The (10-14) surface of kutnohorite CaMn(CO3)2 (terminated by O over O and CaMnC2O2) was studied in r2SCAN+U, where its moment within spheres of topmost atoms (Mn) equals 4.21 μB.

trigonal CsTlGeF6 (#149) was studied in DFT-r2SCAN, where its electron mass (in the ab plane) equals 1.8 m_e and its electron mass (along c) equals 0.60 m_e.

hexagonal KBaSb (#194) was studied in PET-OMAD-S+D3(BJ) (machine-learned potential), where its bulk modulus equals 28 GPa.

monoclinic MgCd3Zn2Se6 (#8) (-0.5% equibiaxial strain in (001)) was studied in sX-LDA, where its computed smallest direct gap equals 1.697 eV.

Within DFT-r2SCAN, the (101) surface of tetragonal MnSb2O6 (manganese antimonate) (#136) is found to have a work function of 5.56 eV.

Within r2SCAN+rVV10 shifted to the HSE06 gap, monoclinic Cs2Rb3KBr6 (#12) is found to have a refractive index at long wavelengths of 1.61, an electronic permittivity of 2.59, a refractive index at 589 nm of 1.63, a birefringence at long wavelengths of 0.001, a birefringence at 589 nm of 0.001 and a Abbe number of 38.

cubic SrPd3S4 (#223) was studied in DFT-r2SCAN, where its states at the Fermi level per eV per atom of its element (Sr 4d) equals 0.009, its states at the Fermi level per eV per atom of its element (Pd 4d) equals 0.061 and its states at the Fermi level per eV per atom of its element (S 3p) equals 0.060.

Within DFT-HSE06, rhombohedral SrIrGaSn (#160) is found to have a computed band gap of 0.00 eV.

Within r2SCAN+U+rVV10, triclinic Co(AsF6)2 (cobalt(II) hexafluoroarsenate) (#2) (remark: without LO-TO splitting) is found to have a highest zone-center phonon of 772 cm-1.

Within r2SCAN + SOC, orthorhombic Rh8Zn5B4 (#65) (remark: The undoped crystal's own electrons and holes change the coefficient by 10 μV/K or more up to 10²¹ per cm³ at 300 K, up to 10²¹ at 600 K and up to 10²¹ at 900 K, and the second set's often at heavier doping and lower temperature too. Those values hang on the overlap, and on giving electrons and holes the same relaxation time. r2SCAN can close a real gap) is found to have a undoped conductivity over relaxation time (c, 300 K) of 480 ×10¹⁸ per Ω m s, a undoped conductivity over relaxation time (c, 600 K) of 480 ×10¹⁸ per Ω m s and a undoped conductivity over relaxation time (c, 900 K) of 470 ×10¹⁸ per Ω m s.

Within DFT-r2SCAN, triclinic Ag4Zn3Al2 (#2) is found to have a states at the Fermi level of 0.21 per eV per atom.

Sr8MgAu2 (C2/m) was studied in DFT-r2SCAN, where its resistivity times mean free path along worst axis equals 44.0 ×10⁻¹⁶ Ω m².

Within r2SCAN+D3(BJ), trigonal Bi4P2S3 (#164) is found to have a lowest optical phonon at the zone centre (negative if imaginary) of 20.00 cm⁻¹.

Within r2SCAN+rVV10, orthorhombic CaGa2Te4 (#66) is found to have a mean Bader charge (Ca) of 1.51 e, a mean Bader charge (Ga) of 0.70 e and a mean Bader charge (Te) of -0.73 e.

Within DFT-r2SCAN, orthorhombic CsTm2Cu3Se5 (#63) is found to have an electrons per atom (filled shells, Cs 5p) of 6.0, a band centre from the valence band top (filled shells, Cs 5p) of -8.67 eV, an electrons per atom (filled shells, Tm 5d) of 2.0, an electrons per atom (filled shells, Cu 3d) of 9.8, a band centre from the valence band top (filled shells, Cu 3d) of -1.94 eV and an electrons per atom (filled shells, Se 4p) of 4.8.

Within MS-PBEl, monoclinic Cr2Ta2C3 (#12) (+3% biaxial strain in (010), no Poisson relaxation) is found to have a density of states within about 0.2 eV of the Fermi level of 0.489 states/eV per atom.

monoclinic K2MgPuSe4 (#10) was studied in r2SCAN+rVV10, where its hole mass (at 8° from a) equals 1.1 m_e, its hole mass (at 8° from the normal to the ab plane) equals 8.5 m_e and its hole mass (along b) equals 40 m_e.

Dy2Co(SO4)2(TeO3)2 (P-1) was studied in r2SCAN+U and HSE06, where its strongest infrared line equals 1162 cm-1, its strongest infrared line's intensity equals 2274 km/mol, its total infrared intensity equals 14147 km/mol and its highest polar longitudinal frequency equals 1228 cm-1.

trigonal NdOsI (#164) was studied in vdW-DF-cx (remark: 4f moments left out), where its magnetic moment equals 0.00 μB/atom.

Within DFT-r2SCAN, a neutral vacant sulfur site in orthorhombic Zr2S (#58) (4g (0.18, 0.85, 0), sulfur-rich growth) is found to have a formation energy of 4.84 eV.

monoclinic Ag2HgSnTe3S (#8) was studied in r2SCAN+rVV10, where its magnetic moment equals 0.00 μB/atom.

Within r2SCAN+rVV10 shifted to the HSE06 gap, CaIn2Te4 (I-4) is found to have a refractive index at long wavelengths of 2.72, an electronic permittivity of 7.40, a refractive index at 589 nm of 3.08, a birefringence at long wavelengths of 0.267, a birefringence at 589 nm of 0.333 and an onset of direct absorption at 1 per μm of 2.43 eV.

K2Sm2USe6 (C2/m) was studied in r2SCAN+rVV10, where its nearest neighbours (U–Se) equals 2.84 Å, its nearest neighbours (Sm–Se) equals 2.92 Å and its nearest neighbours (K–Se) equals 3.30 Å.

fluorite-type AuGa2 was studied in revTPSS, where its elastic constant C33 equals 103 GPa, its elastic constant C44 equals 23.7 GPa and its elastic constant C66 equals 23.7 GPa.